Computed values

formula; symmetry; case; method; remark; result; experiment
PaCsO3; #221; -; r2SCAN+rVV10; -; "crystallographic density Dx 7.94 g/cm³; E_compound − E_competing phases -138 meV/atom; cohesive energy per atom 6.59 eV per atom"; -
KNO3; R3m; at 4 GPa; HSE06@PBE; -; calculated lowest direct bandgap 5.136 eV; -
zinc-blende GaSb; F-43m; at 4 GPa; GGA-PBEsol; -; bulk elastic modulus 70 GPa; GaSb (F-43m) at ambient pressure: bulk modulus 56 GPa (polycrystal, 298 K)
InLi2Sb; #225; -; r²SCAN; -; "crystallographic density Dx 4.95 g/cm³; cohesive energy per atom 2.47 eV per atom; N(EF) 0.016 per eV per atom"; -
bismuth trioxide; #164; -; HSE; -; calculated direct band gap 2.41 eV; Bi2O3 (β, tetragonal, P-421c): band gap 2.58 eV
Na2CaAl6; P-3m1; -; r²SCAN; -; mean atomic volume 20.8 Å³/atom; -
Al3NiIrRu; #99; -; rSCAN; doubtful: it includes the strain energy of another functional's geometry; formation energy from the elements -0.86 eV per atom; -
TaHfSe; #129; -; r²SCAN; -; mean atomic volume 20.6 Å³/atom; -